Computed values

## Li3DyEr2S6 (C2/m)
DFT-r2SCAN results
unit cell volume (24 atoms): 481.4 Å³

## AgAuCu2In8 (I4/mmm)
DFT-HSE06 results
volume of the unit cell: 542.9 Å³
number of formula units Z: 2

## LaCoNiGa5 (C2)
DFT-r2SCAN results
volume of the conventional unit cell (Z = 2): 269.0 Å³

## Nd2CuGa3 (P6/mmm)
DFT-r2SCAN results
cell volume: 258.7 Å³
number of atoms in the cell: 12

## AgGeTaO5 (C2/c)
MACE-MPA-0 (machine-learned potential) results
unit cell volume: 443.0 Å³
number of atoms in the cell: 32

## K2NiF4-type Ca₂SiO₄
SevenNet-0 (machine-learned potential) results
cell volume V: 151.8 Å³
number of atoms in the cell: 14
volume per atom: 10.84 Å³

## orthorhombic Bi₂TeSe₆ (Pnma)
r²SCAN+rVV10 results
cell volume V: 1030 Å³
number of formula units Z: 4
volume per atom: 28.61 Å³

## TlCuTiS3 (P21/m)
DFT-r2SCAN results
unit cell volume (12 atoms): 249.2 Å³